With r2SCAN+U, we obtain for Fe2IrO6 (space group P42/mnm, #136) a density of 7.06 g/cm³ and a states at Fermi level of 0.39 per eV per atom.